We ran r2SCAN+rVV10 on ZrTi3Co2Pb2 [Pm] and found that its unit-cell volume is 145.8 Å³, its number of formula units Z is 1 and its volume per atom is 18.23 Å³.

We ran r2SCAN+rVV10 on orthorhombic K₃Cu₂Cl₆ [Immm, no. 71] and found that its unit-cell volume is 541.6 Å³ and its number of formula units Z is 2.

We ran DFT-PBEsol on triclinic InTeO₃H [P-1, no. 2] and found that its unit-cell volume is 172.0 Å³ and its number of atoms in the cell is 12.

We ran DFT-HSE06 on triclinic TiMo₅ [P-1, no. 2] and found that its unit-cell volume (Z = 1) is 92.32 Å³.

When monoclinic Bi₃V₃N₈ [Pm, no. 6] is calculated with PET-OMat-S (machine-learned potential), the unit-cell volume (Z = 1) is 228.8 Å³ and the volume per atom is 16.34 Å³.

We ran DFT-PBEsol on cubic LiMgAuIn [F-43m, no. 216] and found that its unit-cell volume (Z = 4) is 281.0 Å³ and its volume per atom is 17.56 Å³.

We ran HSE06+D3 on trigonal bismuth oxyselenide [P-3m1, no. 164] and found that its unit-cell volume (5 atoms) is 92.85 Å³.

We ran DFT-PBE on trigonal Mg₃SSe₂ [P3m1, no. 156] and found that its unit-cell volume is 153.4 Å³ and its number of formula units Z is 1.

We ran PET-OMat-S (machine-learned potential) on triclinic Cs₂InBiIBr₅ [P1, no. 1] and found that its unit-cell volume (10 atoms) is 444.1 Å³.

When orthorhombic ordered Ge₀.₄Si₀.₆ [Imma, no. 74] is calculated with Tersoff (force field), the unit-cell volume is 420.4 Å³ and the number of atoms in the cell is 20.

We ran r2SCAN+rVV10 on trigonal VHf₂Se₆ [P-31m, no. 162] and found that its unit-cell volume is 213.0 Å³ and its number of atoms in the cell is 9.

We ran DFT-r2SCAN on marcasite FeTe2 [Pnnm] and found that its unit-cell volume (Z = 2) is 151.4 Å³.